| crystal | symmetry | case | functional | result |
|---|---|---|---|---|
| InAlP2Se8 | P222 | - | HSE06 | computed direct band gap 2.72 eV; computed Eg (with SOC) 2.67 eV |
| Rb2PbTe2 | P21/c | - | r2SCAN+rVV10 | enthalpy of formation -0.91 eV/atom |
| Ba3Si6O12N2 | P-3 | holes | r2SCAN + spin-orbit coupling | Seebeck coefficient at 300 K and a carrier concentration of 1e+18 cm⁻³ 666 μV/K; Seebeck coefficient at 300 K and a carrier concentration of 1e+19 cm⁻³ 469 μV/K; Seebeck coefficient at 300 K and a carrier concentration of 1e+20 cm⁻³ 281 μV/K; Seebeck coefficient at 300 K and a carrier concentration of 1e+21 cm⁻³ 121 μV/K |
| Y2N | No. 166 | - | r2SCAN+rVV10 | sliding energy barrier 5.21 meV Å⁻²; interlayer sliding barrier (at the harder gap if there are two) 5.21 meV Å⁻² |
| ScNiIrAl | F-43m | - | r2SCAN | n(Sc 3d) per atom summed over filled states 2.0; scandium 3d band centre (filled states only, Fermi level at zero) -2.97 eV; n(Ni 3d) per atom summed over filled states 8.9; nickel 3d band centre (filled states only, Fermi level at zero) -2.13 eV; n(Ir 5d) per atom summed over filled states 8.1; iridium 5d band centre (filled states only, Fermi level at zero) -3.23 eV |
| BaSr5S6 | No. 12 | for T = 600 K | r2SCAN+rVV10 | frequency below which phonons contribute 50% of κL in 100 nm grains 64 1/cm; frequency below which phonons contribute 90% of κL in 100 nm grains 138 1/cm |
| TiNb3O6 | No. 148 | - | r2SCAN+U shifted to the HSE06 gap | static index of refraction (electronic only) 3.01; high-frequency dielectric constant 9.07; refractive index at a wavelength of 589 nm 3.51; zero-frequency electronic birefringence Δn(0) 0.146; refractive-index anisotropy at 589 nm 0.397; direct optical absorption onset E_onset at 1 μm⁻¹ 1.54 eV |
| CaLaPt2Si2 | No. 164 | - | r2SCAN | Vzz(Ca) -1.47 ×10²¹ V/m²; ηQ(Ca) 0.00; Ca quadrupolar coupling constant CQ (absolute value) 1.45 MHz; maximum calcium nuclear quadrupole resonance (NQR) frequency 0.311 MHz; Vzz(La) -9.90 ×10²¹ V/m²; ηQ(La) 0.00 |